[HSE] trigonal CrNaCs2H6 (P-3m1): calculated direct band gap = 4.82 eV